{"compound": "SrPd3CuB", "space_group": "P6/mmm", "method": "DFT-r2SCAN", "bulk modulus [GPa]": 120}
{"compound": "ZrIn3F7", "space_group": "P1, #1", "method": "r²SCAN+rVV10 and r²SCAN", "electron Frohlich coupling": 3.74, "electron polaron binding [meV]": 122, "electron polaron mass [m_e]": 1.5, "hole Frohlich coupling": 5.19, "hole polaron binding [meV]": 173, "mean longitudinal polar phonon [meV]": 31}
{"compound": "Mn3GeS7", "space_group": "P1, #1", "method": "r²SCAN+rVV10", "electron mass within layers [m_e]": 0.77, "electron density of states mass [m_e]": 2.1, "effective density of conduction states at 300 K [per cm³]": 7.8e+19, "distance to the next conduction band of its spin [eV]": 0.02, "hole mass [m_e]": 1.9, "hole mass within layers [m_e]": 1.3}
{"compound": "InSc2S", "space_group": "R3m, #160", "method": "DFT-r2SCAN", "remark": "metallic, and in good metals electrons carry most of the heat", "electronic thermal conductivity by Wiedemann Franz at 300 K [W/(m K)]": 22, "bulk over shear modulus": 1.66, "longitudinal sound speed [km/s]": 5.53, "transverse sound speed [km/s]": 3.20, "mean sound speed [km/s]": 3.55, "Debye temperature [K]": 383, "minimum lattice thermal conductivity [W/(m K)]": 0.87}
{"compound": "Al6Cu2AgCo", "space_group": "P3m1, #156", "method": "r²SCAN+rVV10", "volume [Å³ per atom]": 14.8}
{"compound": "InAgAs2", "space_group": "P2/m", "method": "r²SCAN+SOC", "volume [Å³ per atom]": 22.7}
{"compound": "CoHfGe", "space_group": "Pnma, #62", "system": "(001) slab, Co termination above Ge", "method": "DFT-r2SCAN", "surface energy [J/m²]": 2.13}
{"compound": "Au2ScLuO6", "space_group": "P2/m, #10", "system": "+3% (100) biaxial strain", "method": "PET-MAD-S 1.6 (machine-learned potential)", "lowest optical phonon at the zone centre (negative if imaginary) [cm⁻¹]": 65.99}